hybrid DFT (HSE06) predicts that Li2O (lithium oxide) (Fm-3m) has a volume of the conventional unit cell of 95.20 Å³ and a number of atoms in the cell of 12.